formula, symmetry, system, theory, remark, result
La4MnSi3O13, P63, at 600 K, r2SCAN+U, -, phonon frequency at which cumulative κ_lat reaches 50% of the total 53 1/cm; phonon frequency at which cumulative κ_lat reaches 90% of the total 298 1/cm
Ba₃Al₃P₅, R3̄c, -, r2SCAN+rVV10 and r2SCAN, -, average LO phonon energy 28 meV
Ba₂FeUO₆, Fm3̄m, -, derived from the RPA on the spins' coupling (on r2SCAN+U's orbitals), too small to rank the orders, RPA stabilization energy of the lowest antiferro- or ferrimagnetic order over FM -5 meV per magnetic atom
LiLa₂VO₆, P1̄, -, r2SCAN, -, effective mass of holes in a direction inclined at 15° to [11̄0] 1.5 m_0; effective mass of holes in a direction inclined at 15° to [110] 3.1 m_0
Tl₂AgTaS₄, P2₁/c, -, r2SCAN+rVV10, -, Ag-site Vzz -4.44 ×10²¹ V/m²; EFG asymmetry (Ag) 0.95; Ta-site Vzz 7.54 ×10²¹ V/m²; EFG asymmetry (Ta) 0.24; magnitude of CQ(Ta) 578 MHz; highest NQR transition frequency for Ta 123 MHz
Hg₃ZnS₄, I4̄2m, -, r2SCAN+rVV10, -, shear modulus 17 GPa; elastic modulus (E) 47 GPa
inverse perovskite Sr₃GeO, Pnma, "(110) surface plane, top layer half a layer of Sr₄Ge₂, then Sr", r2SCAN+rVV10, -, displacement of surface germanium atoms away from the middle of the slab -0.22 Å
Ni3Ti-type ZrPt₃, -, -, r2SCAN, -, Fermi-level density of states g(EF) in the presence of SOC 0.11 per eV per atom; spin-orbit-corrected cohesive energy E_coh 6.34 eV/atom
ZrMn₆Ge₆, P6/mmm, -, r2SCAN, "may be too low, without LO-TO splitting", maximum phonon wavenumber 354 1/cm
SrSnO₃ (strontium stannate), Imma, native oxygen interstitial (Oᵢ), r2SCAN with HSE06 band edges, "further charges may be stable; The perfect crystal gains by a distortion that a defect or a carrier set off in another calculation, so it is probably unstable at 0 K, and these numbers are for the undistorted form", (0/+) level relative to the valence band maximum 1.04 eV; (0/+) level's depth below the conduction band minimum 2.43 eV; (2-/0) level relative to the valence band maximum 2.77 eV; (2-/0) level's depth below the conduction band minimum 0.70 eV
TaNbRu, I4mm, -, HISS, -, cell volume per atom 16.3 A^3/atom
kesterite silver zinc tin sulfide, -, "strontium replacing silver (SrAg), Wyckoff 2c, x = 0, y = 0.5, z = 0.25", r2SCAN with HSE06 band edges, -, (0/+) level relative to the valence band maximum 1.61 eV; (0/+) level's depth below the conduction band minimum 0.03 eV
antiperovskite Ni₃CdC, -, -, r2SCAN, -, shear modulus 63 GPa; elastic modulus (E) 172 GPa
CsMnI2Cl, P4/mmm, -, HSE06, -, computed Eg 3.24 eV
Hf₂FeIn, P4/mmm, -, r2SCAN, -, mean density of states in a window of roughly ±0.2 eV centred on EF 0.785 states/eV per atom; arithmetic mean of the Voigt and Reuss shear moduli 40.32 GPa; E_Hill 109.3 GPa; c11 245.4 GPa; c12 64.44 GPa; c13 87.60 GPa
YSc₄Pd₅, P4/mmm, -, r2SCAN, -, imaginary dielectric function ε2 (interband only) at 3 eV 4.5; imaginary dielectric function ε2 (interband only) at 5 eV 13
BaYAgSe₃, Cmcm, -, r2SCAN+rVV10, -, Ag root mean square displacement (1D RMSD) at 0 K 0.046 Å; Ba root mean square displacement (1D RMSD) at 0 K 0.042 Å; Y root mean square displacement (1D RMSD) at 0 K 0.041 Å; Se root mean square displacement (1D RMSD) at 0 K 0.043 Å
MgInGaS₄, I4̄, -, r2SCAN, -, Pugh ratio (K/G) 1.87; longitudinal wave speed cL 4.42 km s⁻¹; vt 2.47 km s⁻¹; average speed of sound 2.75 km s⁻¹; Debye temperature θD 285 K; minimum lattice thermal conductivity κ_min 0.63 W/(m K)
Tl₄Ce₃YS₈, R3̄m, at 300 kelvin, r2SCAN+rVV10, -, cubic-to-harmonic force ratio in percent at classical thermal displacements 20; percentage of the inverse lifetime of heat-carrying phonons due to four-phonon collisions 19
scheelite-type yttrium arsenate, -, -, r2SCAN, -, CBM effective mass 0.53 m_0
Sr₅Al₂Sb₆, Pbam, -, r2SCAN+rVV10, -, ΔEf -0.99 eV/atom
Cu₂PtGa, F4̄3m, -, r2SCAN, -, Cu 3d projected DOS at the Fermi level (states/eV per Cu atom) 0.11; Pt 5d projected DOS at the Fermi level (states/eV per Pt atom) 0.29; Ga 4s projected DOS at the Fermi level (states/eV per Ga atom) 0.076; Ga 4p projected DOS at the Fermi level (states/eV per Ga atom) 0.39
YTa₆C₃S₆, C2/m, -, r2SCAN, -, per-atom electron population of the occupied Y(4d) states 1.8; per-atom electron population of the occupied Ta(5d) states 3.8; per-atom electron population of the occupied C(2p) states 3.4; occupied C 2p band center relative to the Fermi level -5.23 eV; per-atom electron population of the occupied S(3p) states 4.6; occupied S 3p band center relative to the Fermi level -4.51 eV
anti-bixbyite magnesium nitride, -, "phosphorus replacing nitrogen (PN), on the 8a site, fractional coordinates 0, 0, 0", HSE06, -, (0/+) level relative to the valence band maximum 0.48 eV; (0/+) level's depth below the conduction band minimum 2.27 eV
WC-type VN, P-6m2, (10-11) surface, r2SCAN, -, γ_surf 3.28 J m⁻²
MgZnNiF₆, P3̄1c, at 300 kelvin, r2SCAN+U, -, cubic-to-harmonic force ratio in percent at classical thermal displacements 20; percentage of the inverse lifetime of heat-carrying phonons due to four-phonon collisions 5; percent of lattice heat conduction due to interband phonon tunneling 8
La6BiSb2As3, C2/m, -, r2SCAN+rVV10, -, Fermi-level density of states 0.069 per eV per atom
β-Al₀.₅In₀.₂₅Ga₁.₂₅O₃/β-Al₀.₇₅Ga₁.₂₅O₃ heterojunction (substrate: β-Al₀.₅In₀.₂₅Ga₁.₂₅O₃(001)), -, -, a dielectric-dependent hybrid with spin–orbit coupling, this method failed a lab check: barrier for holes, valence band offset of the first layer with respect to the second layer 0.088 eV
W₂MoTe₄Se₂, P3m1, -, r2SCAN+rVV10 shifted to the HSE06 gap, -, n∞ 3.70; ε∞ 13.7; RI at 589 nm 4.39; optical birefringence (λ → ∞) 0.802; double refraction for 589 nm light 1.180; direct optical absorption onset E_onset at 1 μm⁻¹ 1.45 eV
AgCrSe2, R-3m, -, r2SCAN with spin–orbit coupling, -, magnetic anisotropy energy density -0.27 MJ/m³; magnetocrystalline anisotropy energy -0.16 meV per magnetic atom
KVO(AsO₄), Pna2₁, -, r2SCAN+U, -, E above hull 0.0 meV/atom; theoretical density 3.56 g cm⁻³
AlIrO₃, P6₃/mmc, "temperature: 300, mass of: Ir, mass: 102.9", "Boltzmann equation in r2SCAN, with Ir's mass set to 102.9", -, "average lattice thermal conductivity at 300 K (BTE, r2SCAN) with the atomic mass of one element changed 121.73 W/(m K); phonon thermal conductivity κph in the highest-κ direction at 300 K, from the Boltzmann equation with r2SCAN and a modified mass for one element 160.41 W/(m K); r2SCAN BTE phonon thermal conductivity κph in the direction of poorest heat conduction at 300 K, with one element assigned a different mass 44.37 W/(m K); ratio of maximum to minimum directional lattice thermal conductivity at 300 K from the Boltzmann transport equation with r2SCAN and an altered atomic mass for one element 3.62; κ_lat (avg., isotopically pure, 300 K, r2SCAN-BTE, mass of one element modified) 122.77 W/(m K); average phonon linewidth-to-frequency ratio at 300 K from the r2SCAN Boltzmann transport equation with the mass of one element modified 0.28 %"